When Ir3Pd (Pm-3m) is calculated with PET-OMAD-S (machine-learned potential), the isotropically averaged linear thermal expansion coefficient (TEC) at 300 K is 9.233 ppm/°C, the Grüneisen constant γ at 300 K is 3.240, the Cp at 300 K is 98.24 J/(mol K) and the S(298.15 K) is 143.08 J/(mol K).